First-principles data

| compound | symmetry | case | theory | remark | result |
|---|---|---|---|---|---|
| AgAsSe3 | P2_1/c | - | r2SCAN+rVV10 | - | average volume per atom 26 A^3/atom |
| HgCd2O3 | R-3m | - | DFT (r2SCAN) | - | number of electrons in occupied 5d states per Hg atom 9.6; VBM-referenced center of mass of the occupied Hg 5d partial DOS -6.91 eV; number of electrons in occupied 4d states per Cd atom 9.9; VBM-referenced center of mass of the occupied Cd 4d partial DOS -6.52 eV; number of electrons in occupied 2p states per O atom 5.2; VBM-referenced center of mass of the occupied O 2p partial DOS -2.39 eV |
| Na2Li(NH2)3 | P4_2/m | vacant nitrogen site (Va_N), 8k site at (0.2, 0.72, 0.34) | r2SCAN with HSE06 band edges | further charges may be stable | transition level ε(+1/0) measured from the VBM 3.96 eV; transition level ε(+1/0) measured down from the CBM 0.03 eV |
| C16H8Cl2N2O2S2 | P-1 | - | r2SCAN+rVV10 shifted to the HSE06 gap | - | static refractive index n(0) 2.15; electronic contribution to the dielectric constant 4.63; real part of the complex refractive index at 589 nm 1.99; birefringence in the long-wavelength limit 1.075; birefringence at 589 nm 1.067; photon energy at which the direct absorption coefficient reaches 1 μm⁻¹ 1.77 eV |
| InGa2BP4 | R3m | - | PET-OMat-S (machine-learned potential) | without LO-TO splitting | ω_max(Γ) 707 cm⁻¹ |
| 4H-silicon carbide | P6_3mc | magnesium–scandium defect pair (Mg_Si–Sc_Si) | DFT (r2SCAN) | - | Eb for Mg_Si^• + Sc_Si^× ⇌ (Mg_Si–Sc_Si)^• (positive = bound) -0.03 eV; Eb for Mg_Si^× + Sc_Si^× ⇌ (Mg_Si–Sc_Si)^× (positive = bound) 0.14 eV; Eb for Mg_Si^× + Sc_Si′ ⇌ (Mg_Si–Sc_Si)′ (positive = bound) 0.04 eV; Eb for Mg_Si′ + Sc_Si′ ⇌ (Mg_Si–Sc_Si)′′ (positive = bound) -0.30 eV; Eb for Mg_Si′′ + Sc_Si′ ⇌ (Mg_Si–Sc_Si)′′′ (positive = bound) -0.91 eV |
| Sc6Sn2BiTe3 | C2/m | - | r2SCAN+rVV10 | - | worst-axis resistivity scaling figure of merit ρ0 × λ 37.2 ×10⁻¹⁶ Ω m² |
| La2CoGeN | P2_1/m | - | DFT (r2SCAN) | - | Ge quadrupolar coupling constant CQ (absolute value) 4.89 MHz; highest Ge NQR frequency 0.794 MHz; principal EFG component Vzz at the N site -1.27 ×10²¹ V/m²; EFG asymmetry parameter η at the N site 0.40; N quadrupolar coupling constant CQ (absolute value) 0.630 MHz; highest N NQR frequency 0.535 MHz |